Calculated properties

Mn3Co4Pt3 (space group P3m1) by vdW-DF2 (remark: doubtful: the run may have ended in a false, metastable or unconverged electronic or spin state) -> near-Fermi-level density of states (DOS, window half-width ≈ 0.2 eV) 1.340 states/eV per atom, spin polarization ratio near the Fermi energy -41.91 %, largest single-site spin moment (m_max) 2.323 μ_B
Y3ZrFe8 (space group R3m) by DFT (r2SCAN) -> electric field gradient Vzz at Zr -0.52 ×10²¹ V/m², quadrupole asymmetry parameter for zirconium 0.00, size of the Zr NMR quadrupolar coupling CQ 2.23 MHz, highest zero-field quadrupole resonance frequency of the Zr nuclei 0.669 MHz
Ag2GaBSe4 (space group I-4), Si substituting for Ga (SiGa) by hybrid DFT (HSE06) -> (+/-) defect level above the top of the valence band 1.73 eV, (+/-) defect level below the bottom of the conduction band 0.21 eV
CaLa2Si2 (space group P4/mbm) by DFT (r2SCAN) (remark: metallic, and in good metals electrons carry most of the heat) -> B/G 1.36, speed of longitudinal sound waves 5.11 km/s, speed of sound (transverse waves) 3.12 km/s, vm 3.44 km/s, Debye temperature 339 K, minimum lattice contribution to the thermal conductivity 0.69 W/(m K)
Sc2PtIn (space group P4/mmm) by DFT (r2SCAN) -> electron occupation of the 5p subshell per indium atom 2.5, In 5p-band center vs. EF (occupied states) -2.64 eV
Ca2Ir3AlSi4 (space group P-4m2) by DFT (r2SCAN) -> real part of the dielectric function at 633 nm -9.7, imaginary part of the dielectric function at 633 nm 13
Ca2BN2 (space group I4/mmm) by DFT (r2SCAN) -> shear elastic modulus 13.7 GPa, E-modulus 38.3 GPa, Poisson coefficient 0.40, calculated density 2.18 g/cm3, modulus of hydrostatic compression 61.0 GPa, A^U 25
CrZn2Ga (space group P4/mmm) by DFT (r2SCAN) (remark: metallic, and in good metals electrons carry most of the heat) -> B/G 1.45, speed of longitudinal sound waves 5.04 km/s, speed of sound (transverse waves) 3.02 km/s, vm 3.34 km/s, Debye temperature 410 K, minimum lattice contribution to the thermal conductivity 1.0 W/(m K)